Computed values

Cu₇AuIn₈Te₁₆ (I4̄) / HSEsol / cell volume per atom 29.8 Å³ per atom
Rb₂AuF₆ (C2/m) / r2SCAN / mean Au spin moment together with the spin it induces in its surroundings 1 Bohr magnetons
Ni2IrPd (P4/mmm) / r2SCAN / N(EF) 0.82 per eV per atom
Mo8NbW (P-1), on the lattice of Mo8CrW / BEEF-vdW / calculated energy band gap 0.00 eV
Sn7S5Se2 (R-3m), on the lattice of Pb7S5Se2 / PBEsol / wavenumber of the lowest-lying optical phonon at the Brillouin zone centre (negative if imaginary) -75.97 cm^-1
ζ-niobium pentoxide, (111)-oriented surface / r2SCAN / surface energy γ 0.78 J/m²
MgV₂O₅ (Cmcm) / PBEsol+DMFT / max. long-lived d moment (PM state) 1.018 Bohr magnetons / highest instantaneous on-site magnetic moment of the d electrons 1.593 Bohr magnetons
glassy InSiZnOx (In:Si:Zn = 62:19:19) / r2SCAN+rVV10 (remark: a learned potential made the glass) / density ρ 5.932 g/cc / E 103.300 GPa / average coordination number of the cations 5.163 / mean bond length 2.058 Å / formation energy E_f -2.015 eV per atom
C8H12NNaO10 (P-1) / r2SCAN+rVV10 / energy spacing of the two uppermost valence bands 0.03 eV
La₂SiO₅(010) [P2₁/c]/IrO₂(110) [P4₂/mnm] stack / r2SCAN+rVV10 (remark: an idealized interface; this method failed its lab check) / clamped-ion interfacial 1/C 2.3 m²/F / extra SiO₂-equivalent thickness with electronic screening only 0.8 Å
Fr₂KSb (P6₃/mmc) / HSE06 / calculated Eg (direct) 0.67 eV
C₁₅H₁₅N₃O₅Zn (P1̄) / r2SCAN+rVV10 / hole effective mass at 3° from [101̄] 2.0 m_e / hole effective mass at 21° from [11̄0] 14 m_e / hole effective mass at 14° from [110] 44 m_e